1. intermetallic RhAl5 [Pmma, No. 51]: r²SCAN energy above the convex hull 79 meV atom⁻¹, E_coh 4.29 eV atom⁻¹, DOS at the Fermi level 0.23 per eV per atom, γ_band 3.24 mJ/(mol K²), crystal density 4.01 g/cm^3
2. intermetallic Zr2FeZn3 [R-3m, No. 166]: r²SCAN energy above the convex hull 73 meV atom⁻¹, E_coh 3.67 eV atom⁻¹, DOS at the Fermi level 0.68 per eV per atom, γ_band 9.60 mJ/(mol K²), crystal density 7.38 g/cm^3
3. BaSrCa2Pd [P4/mmm]: r²SCAN energy above the convex hull 58 meV atom⁻¹, E_coh 2.70 eV atom⁻¹, DOS at the Fermi level 0.66 per eV per atom, γ_band 7.80 mJ/(mol K²), crystal density 3.22 g/cm^3
4. ScFe4P12 [Im-3]: r²SCAN energy above the convex hull 71 meV atom⁻¹, E_coh 4.20 eV atom⁻¹, DOS at the Fermi level 0.37 per eV per atom, γ_band 14.6 mJ/(mol K²), crystal density 4.62 g/cm^3